{"formula": "Nb3C2", "sg": "P4/mbm", "xc": "r2SCAN+SOC", "volume of the conventional unit cell [Å³]": 121.3, "number of formula units Z": 2}
{"formula": "KSrSb", "sg": "F-43m", "xc": "r2SCAN", "volume of the conventional unit cell [Å³]": 512.9, "number of formula units Z": 4}
{"formula": "PbSnTe2", "sg": "C2/m", "xc": "PBEsol", "volume of the conventional unit cell [Å³]": 256.4, "number of formula units Z": 2}
{"formula": "NiAs-type MoN", "xc": "vdW-DF-C09", "volume of the conventional unit cell [Å³]": 40.03, "number of formula units Z": 2}
{"formula": "Fe2NiPtB4", "sg": "Pm", "xc": "PBEsol", "volume of the conventional unit cell (8 atoms) [Å³]": 67.21}
{"formula": "ordered MoS1.5Se0.5", "sg": "P3m1", "xc": "GFN1-xTB (tight binding)", "remark": "doubtful: it relaxed to a cell whose proportions differ from the given one's by over 8%", "volume of the conventional unit cell [Å³]": 110.7, "number of atoms in the cell": 6, "volume per atom [Å³]": 18.45}
{"formula": "Er2CoSi2", "sg": "C2/m", "xc": "PBE", "volume of the conventional unit cell (Z = 4) [Å³]": 366.6, "volume per atom [Å³]": 18.33}
{"formula": "TiVS2Se2", "sg": "P-6m2", "xc": "rVV10", "volume of the conventional unit cell [Å³]": 121.7, "number of formula units Z": 1}
{"formula": "Ga2CS", "sg": "I-42d", "xc": "MS2", "volume of the conventional unit cell (Z = 4) [Å³]": 259.4, "volume per atom [Å³]": 16.21}
{"formula": "CrB-type NiB", "xc": "r2SCAN0", "volume of the conventional unit cell (Z = 4) [Å³]": 61.68}
{"formula": "Hf2AlSi2", "sg": "P4/mbm", "xc": "r2SCAN", "volume of the conventional unit cell [Å³]": 166.1, "number of formula units Z": 2, "volume per atom [Å³]": 16.61}
{"formula": "Sr2Ca2SbBr5", "sg": "Immm", "xc": "r2SCAN+rVV10", "volume of the conventional unit cell (20 atoms) [Å³]": 656.0}